Calculated properties

- cubic Al2B12H12 (space group Fm-3, No. 202): DFT (r2SCAN) energy of formation -0.08 eV/atom
- C14H20CoN18S2 (space group P-1): r²SCAN+rVV10 site moments (Co) 2.55 μB
- MgI2 (space group P63mc): r²SCAN+D3(BJ) density 4.484 g/cm³, mean distance to the nearest neighbour 2.917 Å, lattice constant a 4.149 Å, lattice constant c 13.81 Å, mean distance from the I site to its 3 nearest neighbours 2.917 Å; vs expt.: MgI2 (P-3m1): density = 4.43 g/cm³ (observed density)
- ScSeBr (space group Pmmn): r²SCAN + spin-orbit coupling valence spin splitting 0.00 meV, valence spin splitting coefficient α 0.00 eV Å, conduction spin splitting 0.00 meV, conduction spin splitting coefficient α 0.00 eV Å
- SrMn(BO3)2 (space group R-3), at 300 K: r²SCAN+U frequency below which heat is carried (50%) 72 cm-1, frequency below which heat is carried (90%) 258 cm-1
- orthorhombic Rb2Se3 (space group Cmc2_1, No. 36), hole-type charge carriers: HSE06 + spin-orbit coupling highest power factor over relaxation time (300 K) 8.4 ×10¹⁰ W/(m K² s), highest power factor over relaxation time (600 K) 11 ×10¹⁰ W/(m K² s), highest power factor over relaxation time (900 K) 11 ×10¹⁰ W/(m K² s)
- tetragonal BaBiFMg (space group P4/nmm, No. 129), +1% biaxial strain in the (001) plane: r²SCAN+D3(BJ) lowest optical phonon at the zone centre (negative if imaginary) 59.96 cm⁻¹, mean electronic relative permittivity 7.192, long-wavelength refractive index (mean over directions) 2.682
- orthorhombic AlTa5 (space group Cmmm, No. 65): DFT (r2SCAN) nearest neighbours (Ta–Ta) 2.79 Å, nearest neighbours (Ta–Al) 2.84 Å
- monoclinic CsO12P3Th2 (space group C2/c, No. 15), (110) surface plane, outermost layer O (out of PO), subsurface 2 O, Cs, P (out of PO) and O, from the bulk band edges: hybrid DFT (HSE06) surface ionization energy 8.48 eV
- tetragonal Al2GaZr (space group I4/mmm, No. 139), (112) surface plane: DFT (r2SCAN) surface energy 1.51 J/m2
- K8Au2OSe (space group Cmmm): DFT (r2SCAN) field gradient Vzz (O) 0.93 ×10²¹ V/m², field gradient's asymmetry (O) 0.12, quadrupole coupling size (O) 0.578 MHz, highest NQR line (O) 0.173 MHz, field gradient Vzz (Se) -7.47 ×10²¹ V/m², field gradient's asymmetry (Se) 0.51
- orthorhombic AgAl11O17 (space group Ama2, No. 40): r²SCAN shifted to the HSE06 gap onset of direct absorption at 1 per μm 5.64 eV, theoretical onset above band gap 0.73 eV, onset of direct absorption at 10 per μm 6.76 eV, direct absorption at 589 nm 0.00 per μm, efficiency of an ideal solar cell 0.5 μm thick by direct absorption 0.0 %
- monoclinic In2Te5 (space group C2/m, No. 12), +2.25% uniaxial strain along [010], other dimensions held: DFT (LDA) energy relative to the unstrained cell 3.315 meV/atom, uniaxial stress, positive in tension 1.439 GPa
- tetragonal ClKMoO5P (space group P4/nmm, No. 129): r²SCAN+U electron density of states mass 10 m_e, effective density of conduction states at 300 K 8.2e+20 per cm³, distance to the next conduction band of its spin 0.00 eV, hole mass 6.7 m_e, hole density of states mass 7.8 m_e, effective density of valence states at 300 K 5.5e+20 per cm³
- monoclinic Fe10Si2Y (space group C2/m, No. 12): DFT (r2SCAN) energy of formation -0.18 eV/atom
- hexagonal Ir3Nb (space group P6_3/mmc, No. 194), on the lattice of WIr3: hybrid DFT (HSE06) lowest optical phonon at the zone centre (negative if imaginary) 123.3 cm⁻¹